Simulation summary

## TaPtAl (F-43m)
PET-OMat-S (machine-learned potential) results
unit cell volume: 223.0 Å³
number of formula units Z: 4

## hcp Pd (P63/mmc)
r²SCAN results
unit cell volume: 30.10 Å³
number of atoms in the cell: 2

## Si$_{5}$Ge$_{3}$ (P-43m)
LDA results
unit cell volume: 166.1 Å³
number of formula units Z: 1
volume per atom: 20.76 Å³

## Gd$_{2}$UO$_{4}$N (R3m)
r²SCAN results
unit cell volume (hexagonal axes, 24 atoms): 330.0 Å³

## CaMg$_{2}$Au (Cmcm)
r²SCAN results
cell volume V: 382.2 Å³
number of formula units Z: 4

## Cs$_{2}$CdIBr$_{3}$ (P2$_{1}$/m)
r²SCAN results
unit cell volume: 618.4 Å³
number of formula units Z: 2

## MgMnSi (P4/nmm)
MACE-MPA-0 (machine-learned potential) results
unit cell volume: 94.27 Å³
number of formula units Z: 2
volume per atom: 15.71 Å³

## SrSc$_{2}$TiO$_{6}$ (R32)
rigid-ion Morse (force field) results
unit cell volume (hexagonal axes, Z = 3): 383.2 Å³

## PtSeSO8 (Cm)
rVV10 results
cell volume: 305.3 Å³
number of formula units Z: 2

## ScTi$_{6}$Mn$_{8}$AlH$_{2}$ (P4/mmm)
r²SCAN results
volume of the unit cell (18 atoms): 246.4 Å³

## Sr3ZnO4 (Pm-3m)
MACE-MPA-0 (machine-learned potential) results
cell volume V: 128.2 Å³
number of atoms in the cell: 8

## Be3PbSSe2Te (Cm)
PBEsol+D3(BJ) results
unit cell volume (Z = 2): 326.4 Å³
volume per atom: 20.40 Å³

## LuFe$_{2}$SiC (Cmcm)
PBE results
unit cell volume (Z = 4): 254.2 Å³
volume per atom: 12.71 Å³

## PaAl$_{2}$ (I4$_{1}$/amd)
r²SCAN results
cell volume V: 469.2 Å³
number of atoms in the cell: 24

## Mg3Cd3S4Te2 (P3m1)
HSE06 results
cell volume: 329.0 Å³
number of atoms in the cell: 12

## SrIn2SnO6 (R-3)
r²SCAN results
volume of the conventional unit cell (hexagonal axes, Z = 3): 467.1 Å³